KInMo2O8 in P-3m1, #164 by r²SCAN (remark: doubtful: two programs disagree under PBEsol) -> Δn (ne − no) -0.057
SrCaMo2O8 in I-4, #82 by PBEsol -> Δn (ne − no) 0.010
Sc2InAlN4 in R3m by r²SCAN (remark: doubtful: two programs disagree under PBEsol) -> Δn (ne − no) -0.023